HfZr3Sb4 (P3m1)
functional: r2SCAN
bare Drude plasma energy: 2.52 eV
smallest principal Drude plasma energy ħω_p: 2.05 eV
position of the lowest plasmon resonance: 16.80 eV
solar absorptance α<sub>s</sub> (opaque): 48 %
visible light transmission (VLT) through a 10 nm film: 34 %
width of the energy range where the principal components of Re ε differ in sign: 0.00 eV

La<sub>2</sub>Pt<sub>2</sub>Au<sub>3</sub> (C2/m)
functional: r2SCAN
n(Au 5d) per atom summed over filled states: 9.7
normalized first moment of the occupied Au 5d projected density of states about E<sub>F</sub>: -4.61 eV

LuBiO<sub>3</sub> (C2/c)
functional: r2SCAN
elastic constant C<sub>11</sub>: 149 GPa
elastic constant C<sub>12</sub>: 30.7 GPa
elastic constant C<sub>13</sub>: 67.1 GPa
elastic constant C<sub>22</sub>: 108 GPa
elastic constant C<sub>23</sub>: 48.5 GPa
elastic constant C<sub>33</sub>: 184 GPa

BeCdSn<sub>2</sub>As<sub>4</sub> (I-4), H interstitial (H<sub>i</sub>)
functional: r2SCAN+rVV10 with HSE06 band edges
(−/+) CTL above the VBM: 0.63 eV
(−/+) CTL below the CBM: 0.21 eV

WRh<sub>3</sub>Zn<sub>2</sub> (P4/mmm)
functional: r2SCAN
ε<sub>2</sub> at 0.5 eV excluding the intraband (Drude) term: 52
ε<sub>2</sub> at 0.75 eV excluding the intraband (Drude) term: 41
ε<sub>2</sub> at 1 eV excluding the intraband (Drude) term: 30
ε<sub>2</sub> at 1.25 eV excluding the intraband (Drude) term: 29
ε<sub>2</sub> at 1.5 eV excluding the intraband (Drude) term: 27
ε<sub>2</sub> at 2 eV excluding the intraband (Drude) term: 25

KVF<sub>4</sub> (Pna2<sub>1</sub>)
functional: r2SCAN+U shifted to the HSE06 gap
E<sub>onset</sub> (direct absorption, α = 1/μm): 4.86 eV
computed blueshift of the absorption onset from the bandgap: 1.23 eV
E<sub>onset</sub> (direct absorption, α = 10/μm): 4.91 eV
absorption coefficient at 589 nm from direct transitions: 0.00 per μm
maximum theoretical PV efficiency for a 0.5-micrometer-thick absorber (direct absorption only): 0.1 %

wurtzite-derived Mg<sub>2</sub>PN<sub>3</sub>, C incorporated on the N sublattice (C<sub>N</sub>), site 4a at 0 0.39 0.12, in the growth that favours it most
functional: r2SCAN with HSE06 band edges
formation energy ΔE<sub>f</sub> with the Fermi level at the center of the bandgap: 1.30 eV

Mg<sub>4</sub>PdAu<sub>5</sub> (C2/m)
functional: r2SCAN
average interband ε₂ between 800 and 2500 nm: 45

CRh3Tm (Pm-3m, no. 221)
functional: r2SCAN
scattering efficiency of the strongest Raman-active phonon: 0 ×10⁻⁹ per cm per sr
spectrally integrated Raman efficiency (all bands): 0 ×10⁻⁹ per cm per sr

Y<sub>6</sub>Fe<sub>2</sub>Au (Immm)
functional: r2SCAN
DOS(E<sub>F</sub>) (with SOC): 0.85 per eV per atom

Fr<sub>2</sub>Ag<sub>2</sub>ZrSe<sub>4</sub> (C222)
functional: r2SCAN+rVV10
Fr root mean square displacement (1D RMSD) at 298 K: 0.154 Å
Ag root mean square displacement (1D RMSD) at 298 K: 0.154 Å
Zr root mean square displacement (1D RMSD) at 298 K: 0.101 Å
Se root mean square displacement (1D RMSD) at 298 K: 0.126 Å

CuAl<sub>2</sub>PN<sub>4</sub> (I-42m)
functional: DD-RSH-CAM with spin-orbit coupling
computed band gap E<sub>g</sub>: 3.9 eV

Ga<sub>2</sub>AlB<sub>3</sub>As<sub>6</sub> (Cm), neutral B self-interstitial (B<sub>i</sub>), 48-atom cell
functional: HSE06
computed largest energy gap near the Fermi level: 0.270 eV
computed E<sub>gap</sub> (HOMO-LUMO): 0.270 eV
total spin magnetic moment of the cell: 1 Bohr magnetons
maximum spin magnetic moment on a single atom: 0.174 Bohr magnetons

Bi<sub>4</sub>Te<sub>3</sub>Se<sub>3</sub> (R3m), Ca interstitial (Ca<sub>i</sub>)
functional: a hydrogen-like model (on r2SCAN+rVV10's band mass)
remark: a hydrogen-like estimate
depth of the donor charge transition level from the CBM: 0.00 eV
distance of the deepest charge transition level from the closer band edge: 0.00 eV

Cu<sub>2</sub>CoGeO<sub>5</sub> (C2/m)
functional: HSE06
remark: doubtful
computed band gap E<sub>g</sub>: 1.1 eV

KSr<sub>2</sub>Ta<sub>3</sub>O<sub>10</sub> (P4/mmm)
functional: r2SCAN
cell volume per atom: 15 A^3/atom